DFT results

[DFT-r2SCAN] 57R-SiC, (01-12)-oriented surface, C (out of Si4C4) termination above SiC (out of Si3C3), half a layer of Si4C4, half a layer of Si4C4, Si4C4, Si3C3 (out of Si4C4) and Si3C3: work function Φ = 4.84 eV; vs experimental value: SiC (hexagonal (listed as wurtzite), P63mc): work function 4.4 eV
[DFT-r2SCAN] Ca2Pd2Si in Fdd2, #43, (010)-oriented surface, Si termination above Ca: work function Φ = 3.56 eV
[DFT-PBEsol] ZrCoNiZn in F-43m, #216, (110)-oriented surface, 8.5 Å thick: work function Φ = 4.08 eV
[MS1] IrTe5 in C2/m, #12, (010)-oriented surface, 4.1 Å thick: work function Φ = 4.40 eV
[DFT-r2SCAN] Fe5Pd7 in C2/m, #12, (20-1)-oriented surface: work function Φ = 4.62 eV
[DFT-r2SCAN] Y2Ir3Si5 in Ibam, #72, (110)-oriented surface, Y termination above 2 Si: work function Φ = 3.72 eV
[DFT-r2SCAN] SrCa2LaIr in P4/mmm, #123, (001)-oriented surface, Ca2Ir termination above SrLa: work function Φ = 2.86 eV
[DFT-r2SCAN] SrLa3Cr4O12 in Cm, #8, (110)-oriented surface, 2 O termination above O and La2Cr2: work function Φ = 4.93 eV